a GaSb/InAs1−xSbx (x = 0.375) heterostructure on GaSb(001) was studied in HSE06+SOC (remark: a layer has next to no gap), where its electron barrier from the first layer into the second equals -0.734 eV, its hole barrier from the first layer into the second equals 0.167 eV, its calculated first layer's gap equals 0.589 eV and its calculated second layer's gap equals 0.022 eV.
Within HSE06+SOC, Cd0.4375Mg0.5625Te/CdTe on CdTe(001) is found to have an electron barrier from the first layer into the second of -0.518 eV, a hole barrier from the first layer into the second of -0.355 eV, a calculated first layer's gap of 2.139 eV and a calculated second layer's gap of 1.266 eV.
Within HSE06+SOC, a GaAs/Al0.125Ga0.875As0.625Sb0.375 heterostructure on GaAs(001) is found to have an electron barrier from the first layer into the second of 0.193 eV, a hole barrier from the first layer into the second of -0.488 eV, a calculated first layer's gap of 1.30 eV and a calculated second layer's gap of 1.01 eV.
Within HSE06+SOC, In0.4375Ga0.5625As0.375Sb0.625/In0.8125Al0.1875As on GaSb(001) is found to have an electron barrier from the first layer into the second of -0.207 eV, a hole barrier from the first layer into the second of 0.474 eV, a calculated first layer's gap of 0.280 eV and a calculated second layer's gap of 0.548 eV.
Within HSE06+SOC, an AlAs1−xSbx (x = 0.5)/InxGa1−xAs (x = 0.5) heterostructure on AlAs0.5Sb0.5(001) is found to have an electron barrier from the first layer into the second of -0.871 eV, a hole barrier from the first layer into the second of -0.100 eV, a calculated first layer's gap of 1.565 eV and a calculated second layer's gap of 0.595 eV.
a Si1−xGex (x = 0.125)/Si heterostructure on Si0.875Ge0.125(001) was studied in HSE06+SOC, where its electron barrier from the first layer into the second equals -0.100 eV, its hole barrier from the first layer into the second equals 0.0765 eV, its calculated first layer's gap equals 1.07 eV and its calculated second layer's gap equals 1.05 eV.
MgS0.5625Se0.4375/MgSe0.8125Te0.1875 on InP(001) was studied in HSE06+SOC, where its electron barrier from the first layer into the second equals -0.029 eV, its hole barrier from the first layer into the second equals -0.916 eV, its calculated first layer's gap equals 3.814 eV and its calculated second layer's gap equals 2.869 eV.
β-Al1.25In0.25Ga0.5O3/β-AlGaO3 on β-Ga2O3(010) was studied in a dielectric-dependent hybrid+SOC, where its electron barrier from the first layer into the second equals 0.315 eV, its calculated first layer's gap equals 5.919 eV and its calculated second layer's gap equals 6.116 eV.
Within a dielectric-dependent hybrid+SOC, PbSnO3/BiScO3 on PbSnO3(001) (remark: this method failed a lab check: barrier for electrons) is found to have an electron barrier from the first layer into the second of 0.560 eV.
an InxAl1−xP (x = 0.25)/In0.375Al0.4375Ga0.1875P heterostructure on GaAs(001) was studied in HSE06+SOC, where its electron barrier from the first layer into the second equals 0.187 eV, its hole barrier from the first layer into the second equals -0.129 eV, its calculated first layer's gap equals 2.049 eV and its calculated second layer's gap equals 2.107 eV.
GaP/GaAs0.0625P0.875Sb0.0625 on GaP(001) was studied in HSE06+SOC, where its electron barrier from the first layer into the second equals -0.055 eV, its hole barrier from the first layer into the second equals -0.316 eV, its calculated first layer's gap equals 2.218 eV and its calculated second layer's gap equals 1.847 eV.
Within HSE06+SOC, a GaN/AlxGa1−xN (x = 0.1875) heterostructure on GaN(0001) is found to have an electron barrier from the first layer into the second of 0.202 eV, a calculated first layer's gap of 3.223 eV and a calculated second layer's gap of 3.572 eV.
Within a dielectric-dependent hybrid+SOC, a SrTixGe1−xO3 (x = 0.5)/LaGaxSc1−xO3 (x = 0.75) heterostructure on SrTi0.5Ge0.5O3(001) (remark: this method failed a lab check: barrier for electrons) is found to have an electron barrier from the first layer into the second of 1.818 eV.
an Al0.4375Ga0.5625As0.5P0.5/GaAs1−xPx (x = 0.5625) heterostructure on GaAs0.4375P0.5625(001) was studied in HSE06+SOC, where its electron barrier from the first layer into the second equals 0.217 eV, its hole barrier from the first layer into the second equals -0.211 eV, its calculated first layer's gap equals 2.017 eV and its calculated second layer's gap equals 2.023 eV.
a MgS1−xTex (x = 0.375)/CdS1−xSex (x = 0.25) heterostructure on InP(001) was studied in HSE06+SOC, where its electron barrier from the first layer into the second equals -1.425 eV, its hole barrier from the first layer into the second equals 0.541 eV, its calculated first layer's gap equals 2.732 eV and its calculated second layer's gap equals 1.848 eV.
a Hg0.0625Zn0.9375S0.1875Se0.8125/Zn0.125Mg0.875S0.875Se0.125 heterostructure on GaAs(001) was studied in HSE06+SOC, where its electron barrier from the first layer into the second equals 0.607 eV, its hole barrier from the first layer into the second equals 1.226 eV, its calculated first layer's gap equals 2.187 eV and its calculated second layer's gap equals 4.020 eV.